Mg4Pt3H5 [I4mm]
functional: r²SCAN
shear modulus G: 48 GPa
Young's modulus: 124 GPa

Hf–Si–N–O glass (18.2 at.% Hf, 18.2 at.% Si, 18.2 at.% N and 45.5 at.% O), F_N, averaged over sites
functional: HSE
remark: this method failed its lab check in oxides; a learned potential made the glass
(2+/0) transition level above the valence band: 2.72 eV
(2+/0) transition level below the conduction band: 1.66 eV
(1+/1-) transition level above the valence band: 3.22 eV
(1+/1-) transition level below the conduction band: 1.16 eV

Ga5As4Sb [I-4m2, no. 119]
functional: HSE12
calculated band gap: 1.30 eV

CaAg2GaF8 [P2/m, no. 10]
functional: r²SCAN
shear modulus G: 13.5 GPa
Young's modulus: 34.9 GPa
Poisson's coefficient ν: 0.29
ρ: 4.58 g/cm^3
bulk modulus −V(∂P/∂V): 17.7 GPa
universal anisotropy index (5G_V/GR + KV/KR − 6): 9.7

ScZr3F15 [R-3c, no. 167], calculated at 600 K
functional: r²SCAN
third- to second-order force ratio F3/F2 in percent at classical thermal displacements: 22
4ph percentage of the scattering rate of heat-carrying modes: 24
Wigner coherence term as a percentage of total κL: 53

HgZnSe2 [Pmn21, no. 31]
functional: r2SCAN + SOC
remark: The undoped crystal's own electrons and holes change the coefficient by 10 μV/K or more up to 10¹⁸ per cm³ at 600 K and up to 10¹⁹ at 900 K, and the second set's often at heavier doping and lower temperature too. Those values, of which some even have their sign reversed, hang on the gap, and on giving electrons and holes the same relaxation time. r2SCAN usually makes a gap too narrow. HSE06 gives these bands a gap of 0.81 eV
Seebeck coefficient at zero doping and T = 300 K: -374 uV/K
Seebeck coefficient at zero doping and T = 600 K: -214 uV/K
Seebeck coefficient at zero doping and T = 900 K: -160 uV/K

In2HfO5 [Pnma, no. 62]
functional: r²SCAN
shear modulus G: 63.5 GPa
Young's modulus: 168 GPa
Poisson's coefficient ν: 0.33
ρ: 7.91 g/cm^3
bulk modulus −V(∂P/∂V): 160 GPa
universal anisotropy index (5G_V/GR + KV/KR − 6): 0.32

Al6N5P [P31m], -1.2% biaxial strain in the (0001) plane
functional: PET-OMAD-S (machine-learned potential)
volume per atom: 11.5 Å3/atom

Rb2U2SnTe6 [C2/m, no. 12]
functional: r2SCAN+rVV10 shifted to the HSE06 gap
refractive index extrapolated to infinite wavelength: 2.92
ε∞: 8.50
Δn(λ → ∞): 0.984
Δn at 589 nm: 1.860
threshold energy for direct absorption of 1 per micrometer: 1.42 eV

RbPdP [C2/m]
functional: HSE
calculated band gap: 0.00 eV

NaAlVO4F [C2/c, no. 15]
functional: r2SCAN+rVV10
net magnetic moment μ: 0.00 Bohr magnetons per atom

Rb3CePu2S6 [C2/m, no. 12]
functional: r2SCAN+rVV10
net magnetic moment μ: 0.92 Bohr magnetons per atom